| crystal | space group | case | functional | remark | result |
|---|---|---|---|---|---|
| InAu2Sb | R-3m | +1.6% uniaxial strain along [1-100] | r2SCAN+SOC | - | volume per atom 22.7 Å3/atom |
| tetragonal Zr8Mg | I4/mmm | - | DFT-r2SCAN | - | reflectance at 450 nm 56 %; reflectance at 550 nm 56 %; reflectance at 633 nm 59 %; reflectance at 650 nm 60 % |
| B0.164C0.836:H glass (33 at.% H, 2.242 g/cc) | - | - | r2SCAN+rVV10 | a learned potential made the glass; the glass is under strong stress; this method failed its lab check; its conductivities tend to be low | κAF at 100 K 0.408 W/(m·K); κAF at 150 K 0.717 W/(m·K); κAF at 200 K 1.01 W/(m·K); κAF at 250 K 1.26 W/(m·K); κAF at 400 K 1.80 W/(m·K); κAF at 500 K 2.01 W/(m·K) |
| HfTaCr | Imma | - | DFT-r2SCAN | - | plasma energy ħω_p 3.33 eV; Fermi velocity vF (rms) 2.64 ×10⁵ m/s; electrical resistivity times electron MFP 12.9 ×10⁻¹⁶ Ω m²; minimum plasma energy ħω_p 3.08 eV; maximum plasma energy ħω_p 3.69 eV; ρ0λ along the best axis 11.2 ×10⁻¹⁶ Ω m² |
| tetragonal Rh2SrGeSi | P4/nmm | - | DFT-r2SCAN | - | Ge NQCC (absolute value) 37.6 MHz; highest zero-field quadrupole resonance frequency of the Ge nuclei 6.27 MHz; Vzz at the Si nucleus -2.22 ×10²¹ V/m²; asymmetry parameter η of the Si EFG tensor 0.00 |
| orthorhombic Rh5Nb | Cmmm | -2.4% (010) biaxial strain | DFT-r2SCAN | - | computed band gap 0.00 eV |
| orthorhombic CoMn | Pmma | (001)-plane biaxial strain: +1%, cell clamped out of plane | DFT-PBEsol | - | lowest optical phonon frequency at Γ (imaginary shown as negative) 154.9 cm-1 |
| trigonal CrHgNaCl6 | P-31c | - | r2SCAN+U+rVV10 | - | electron effective mass m* 14.00 m_0 |
| trigonal MgSrO2 | P3121 | - | DFT-PBEsol | - | lowest optical phonon frequency at Γ (imaginary shown as negative) 54.18 cm-1; direction-averaged optical dielectric constant 3.409; n_avg (long-wavelength limit, mean over directions) 1.846; signed birefringence (nε − nω) 0.012 |
| non-crystalline Fe-Ni-P-B (18 at.% Ni, 18 at.% P and 10 at.% B, balance Fe) | - | - | DFT-r2SCAN | a learned potential made the glass | density ρ 7.14 g/cm3 |
| La3Co2Ge4 | C2/m | - | DFT-r2SCAN | - | plasma energy ħω_p 1.49 eV; Fermi velocity vF (rms) 1.83 ×10⁵ m/s; electrical resistivity times electron MFP 45.2 ×10⁻¹⁶ Ω m²; minimum plasma energy ħω_p 1.38 eV; maximum plasma energy ħω_p 1.56 eV; ρ0λ along the best axis 39.9 ×10⁻¹⁶ Ω m² |
| orthorhombic ordered CeOBr0.75Cl0.25 | Amm2 | - | r2SCAN+rVV10 | - | magnetic polarization J 0.19 T |
| HfPt2 | Cmcm | - | SevenNet-0 (machine-learned potential) | - | lowest optical phonon frequency at Γ (imaginary shown as negative) 23.77 cm-1 |
| Au3In2Sb2 | C2/m | - | DFT-r2SCAN | - | bare Drude plasma energy 5.67 eV; smallest principal Drude plasma energy ħω_p 4.82 eV; energy of the lowest plasmon mode 12.02 eV; plasmonic figure of merit −ε′/ε″ at 633 nm 0.41; solar absorptance αs (opaque) 30 %; T_vis of a 10 nm film 17 % |
| cubic ZrOS(110) on top of cubic Mg2GeO4(110) | - | - | r2SCAN+rVV10 | - | separation work 2.30 J/m^2; minimum distance across the interface d_min 1.94 Å; interface dipole 0.29 eV |
| hexagonal SnAuW4C2 | P-6m2 | - | PET-OMAD-S (machine-learned potential) | - | lowest optical phonon frequency at Γ (imaginary shown as negative) 34.91 cm-1 |